Computed values

Calculations on cubic Cs$_{2}$Se in Fm$\bar{3}$m with DFT (r2SCAN) yield a volume of the conventional unit cell of 603.3 Å³ and a number of formula units Z of 4. Calculations on hexagonal Zr$_{2}$SiC in P6$_{3}$/mmc with SG4 yield a volume of the conventional unit cell (8 atoms) of 126.1 Å³. Calculations on orthorhombic PbZrO$_{3}$ in Amm2 with DFT (r2SCAN) yield a volume of the conventional unit cell of 146.7 Å³ and a number of formula units Z of 2. With r2SCAN+rVV10, we obtain for rhombohedral LiGeBr$_{3}$ in R3c a volume of the conventional unit cell (hexagonal axes) of 827.4 Å³ and a number of atoms in the cell of 30. With hybrid DFT (HSE06), we obtain for tetragonal ZnIn$_{2}$SiN$_{4}$ in I$\bar{4}$2m a volume of the conventional unit cell (Z = 2) of 203.5 Å³. Calculations on trigonal GeP$_{4}$S$_{7}$ in P$\bar{3}$m1 with HSE06+D3 yield a volume of the conventional unit cell of 206.3 Å³ and a number of atoms in the cell of 12. With DFT (r2SCAN), we obtain for tetragonal NbNi$_{9}$Cu$_{2}$ in P4/mmm a volume of the conventional unit cell of 133.9 Å³ and a number of formula units Z of 1. Calculations on La3Au3Bi4 in I-43d with DFT (r2SCAN) yield a volume of the conventional unit cell of 1124 Å³ and a number of atoms in the cell of 40. Calculations on orthorhombic ordered Ba$_{2}$Si$_{0.5}$Ge$_{0.5}$O$_{4}$ in Pmn2$_{1}$ with MS1 yield a volume of the conventional unit cell (28 atoms) of 468.5 Å³. Calculations on monoclinic ordered Ta$_{0.5}$Nb$_{1.5}$AsBi in Cm with DFT (PBE) yield a volume of the conventional unit cell (16 atoms) of 330.3 Å³ and a volume per atom of 20.64 Å³. With DFT (PBEsol), we obtain for Cs2InCl5 in P4/mmm a volume of the conventional unit cell (8 atoms) of 278.4 Å³. With GFN1-xTB (tight binding), we obtain for trigonal TiWS$_{3}$Se in P3m1 a volume of the conventional unit cell (6 atoms) of 103.7 Å³.